orthorhombic FeGe2O4 (space group Imma, no. 74) was studied in r²SCAN+U, where its electron density of states mass equals 1.1 m_e, its effective density of conduction states at 300 K equals 3.1e+19 per cm³, its distance to the next conduction band of its spin equals 0.34 eV, its hole mass equals 2.0 m_e, its hole density of states mass equals 4.1 m_e and its effective density of valence states at 300 K equals 2.1e+20 per cm³.
Cs3Sm2TmSe6 (space group C2/m) was studied in r²SCAN+rVV10, where its electron density of states mass equals 1.2 m_e, its effective density of conduction states at 300 K equals 3.2e+19 per cm³, its distance to the next conduction band equals 0.49 eV, its hole mass equals 0.79 m_e, its hole density of states mass equals 1.5 m_e and its effective density of valence states at 300 K equals 4.5e+19 per cm³.
Pb3VBr2Cl6 (space group C2/m) was studied in r²SCAN+U+rVV10, where its electron density of states mass equals 1.1 m_e, its effective density of conduction states at 300 K equals 3.1e+19 per cm³, its distance to the next conduction band of its spin equals 0.26 eV, its hole density of states mass equals 16 m_e, its effective density of valence states at 300 K equals 1.6e+21 per cm³ and its distance to the next valence band of its spin equals 0.01 eV.
Within r²SCAN, cubic Pt2Cm2O7 (space group Fd-3m, no. 227) is found to have an electron density of states mass of 1.8 m_e, an effective density of conduction states at 300 K of 6.2e+19 per cm³, a distance to the next conduction band of its spin of 0.00 eV, a hole mass of 1.3 m_e, a hole density of states mass of 1.3 m_e and an effective density of valence states at 300 K of 3.6e+19 per cm³.
Within r²SCAN, LaZn3As3 (space group P63/mmc) is found to have an electron density of states mass of 1.2 m_e, an effective density of conduction states at 300 K of 3.2e+19 per cm³, a distance to the next conduction band of 0.04 eV, a hole mass of 0.49 m_e, a hole density of states mass of 0.82 m_e and an effective density of valence states at 300 K of 1.9e+19 per cm³.
Within r²SCAN, kappa-Ga2O3 (space group Pna21) is found to have an electron density of states mass of 0.26 m_e, an effective density of conduction states at 300 K of 3.3e+18 per cm³, a distance to the next conduction band of 2.38 eV, a hole mass of 9.6 m_e, a hole density of states mass of 14 m_e and an effective density of valence states at 300 K of 1.2e+21 per cm³.
BaTiO3 (space group C2/c) was studied in r²SCAN, where its electron density of states mass equals 14 m_e, its effective density of conduction states at 300 K equals 1.4e+21 per cm³, its distance to the next conduction band equals 0.00 eV, its hole mass equals 11 m_e, its hole density of states mass equals 11 m_e and its effective density of valence states at 300 K equals 9.1e+20 per cm³.
Within r²SCAN+rVV10, triclinic C26H24N2NiO2S4 (space group P-1, no. 2) is found to have an electron density of states mass of 16 m_e, an effective density of conduction states at 300 K of 1.6e+21 per cm³, a distance to the next conduction band of 0.15 eV, a hole mass of 6.4 m_e, a hole density of states mass of 5.2 m_e and an effective density of valence states at 300 K of 3e+20 per cm³.
Within r²SCAN, monoclinic Na2Sc2TcO6 (sodium scandium technetium oxide) (space group C2/m, no. 12) is found to have an electron density of states mass of 8.3 m_e, an effective density of conduction states at 300 K of 6e+20 per cm³, a distance to the next conduction band of its spin of 0.04 eV, a hole mass of 9.8 m_e, a hole density of states mass of 14 m_e and an effective density of valence states at 300 K of 1.4e+21 per cm³.
Within r²SCAN, monoclinic Ac2AuP2O (space group C2/m, no. 12) is found to have an electron density of states mass of 0.66 m_e, an effective density of conduction states at 300 K of 1.3e+19 per cm³, a distance to the next conduction band of 0.61 eV, a hole mass of 0.36 m_e, a hole density of states mass of 0.65 m_e and an effective density of valence states at 300 K of 1.3e+19 per cm³.
trigonal RbNiRuBr6 (rubidium nickel ruthenium bromide) (space group P312, no. 149) was studied in r²SCAN+U+rVV10, where its electron density of states mass equals 9.4 m_e, its effective density of conduction states at 300 K equals 7.2e+20 per cm³, its distance to the next conduction band of its spin equals 1.12 eV, its hole mass equals 11 m_e, its hole density of states mass equals 8.6 m_e and its effective density of valence states at 300 K equals 6.3e+20 per cm³.
Within r²SCAN, monoclinic CsKNi(CN)4 (space group C2/c, no. 15) is found to have an electron density of states mass of 7.9 m_e, an effective density of conduction states at 300 K of 5.5e+20 per cm³, a distance to the next conduction band of 0.00 eV, a hole mass of 14 m_e, a hole density of states mass of 16 m_e and an effective density of valence states at 300 K of 1.6e+21 per cm³.
Within r²SCAN, trigonal TlYHgF6 (thallium yttrium mercury fluoride) (space group P312, no. 149) is found to have an electron density of states mass of 1.2 m_e, an effective density of conduction states at 300 K of 3.1e+19 per cm³, a distance to the next conduction band of 3.04 eV, a hole mass of 2.1 m_e, a hole density of states mass of 3.0 m_e and an effective density of valence states at 300 K of 1.3e+20 per cm³.
Within r²SCAN, BaRuPoO6 (space group P312) is found to have an electron density of states mass of 14 m_e, an effective density of conduction states at 300 K of 1.3e+21 per cm³, a distance to the next conduction band of its spin of 0.00 eV, a hole mass of 2.2 m_e, a hole density of states mass of 4.2 m_e and an effective density of valence states at 300 K of 2.2e+20 per cm³.
RbAg2BrCl2 (space group P21/m) was studied in r²SCAN+rVV10, where its electron density of states mass equals 0.49 m_e, its effective density of conduction states at 300 K equals 8.6e+18 per cm³, its distance to the next conduction band equals 2.60 eV, its hole mass equals 5.7 m_e, its hole density of states mass equals 11 m_e and its effective density of valence states at 300 K equals 8.9e+20 per cm³.
Within r²SCAN+rVV10, Pb3Te2Cl2 (space group C2/m) is found to have an electron density of states mass of 0.34 m_e, an effective density of conduction states at 300 K of 5e+18 per cm³, a distance to the next conduction band of 0.43 eV, a hole mass of 0.39 m_e, a hole density of states mass of 0.83 m_e and an effective density of valence states at 300 K of 1.9e+19 per cm³.
tetragonal SrMg3TiN4 (strontium magnesium titanium nitride) (space group I41/a, no. 88) was studied in r²SCAN, where its electron density of states mass equals 1.1 m_e, its effective density of conduction states at 300 K equals 2.8e+19 per cm³, its distance to the next conduction band equals 0.04 eV, its hole mass equals 2.5 m_e, its hole density of states mass equals 5.3 m_e and its effective density of valence states at 300 K equals 3e+20 per cm³.
tetragonal AcTh2GeN5 (space group I4/mcm, no. 140) was studied in r²SCAN, where its electron density of states mass equals 1.8 m_e, its effective density of conduction states at 300 K equals 5.9e+19 per cm³, its distance to the next conduction band equals 0.45 eV, its hole mass equals 0.77 m_e, its hole density of states mass equals 2.4 m_e and its effective density of valence states at 300 K equals 9.1e+19 per cm³.
Within r²SCAN+U, trigonal NaZnVF6 (sodium zinc vanadium fluoride) (space group P-31c, no. 163) is found to have an electron density of states mass of 9.1 m_e, an effective density of conduction states at 300 K of 6.8e+20 per cm³, a distance to the next conduction band of its spin of 0.00 eV, a distance to the conduction bottom of the other spin of 1.19 eV, a hole density of states mass of 25 m_e and an effective density of valence states at 300 K of 3.1e+21 per cm³.
Within r²SCAN, orthorhombic KGdTe2O8 (space group Cmcm, no. 63) is found to have an electron density of states mass of 0.35 m_e, an effective density of conduction states at 300 K of 5.2e+18 per cm³, a distance to the next conduction band of its spin of 1.24 eV, a distance to the conduction bottom of the other spin of 0.08 eV, a hole mass of 2.3 m_e and a hole density of states mass of 2.2 m_e.
CsFeInH6 (space group P312) was studied in r²SCAN, where its electron density of states mass equals 3.2 m_e, its effective density of conduction states at 300 K equals 1.4e+20 per cm³, its distance to the next conduction band equals 1.22 eV, its hole mass equals 11 m_e, its hole density of states mass equals 15 m_e and its effective density of valence states at 300 K equals 1.5e+21 per cm³.
Within r²SCAN+U, monoclinic Na3Fe3(PO4)4 (space group C2/c, no. 15) is found to have an electron density of states mass of 24 m_e, an effective density of conduction states at 300 K of 3e+21 per cm³, a distance to the next conduction band of its spin of 0.00 eV, a hole mass of 48 m_e, a hole density of states mass of 13 m_e and an effective density of valence states at 300 K of 1.1e+21 per cm³.
Within r²SCAN+rVV10, rhombohedral Cs3La3US8 (cesium lanthanum uranium sulfide) (space group R-3m, no. 166) is found to have an electron density of states mass of 2.6 m_e, an effective density of conduction states at 300 K of 1e+20 per cm³, a distance to the next conduction band of its spin of 0.21 eV, a distance to the conduction bottom of the other spin of 0.65 eV, a hole mass of 3.2 m_e and a hole density of states mass of 2.0 m_e.
Within r²SCAN+U+rVV10, monoclinic KZnMnCl5 (potassium zinc manganese chloride) (space group C2/c, no. 15) is found to have an electron density of states mass of 0.52 m_e, an effective density of conduction states at 300 K of 9.5e+18 per cm³, a distance to the next conduction band of its spin of 0.34 eV, a hole mass of 7.1 m_e, a hole density of states mass of 8.3 m_e and an effective density of valence states at 300 K of 6e+20 per cm³.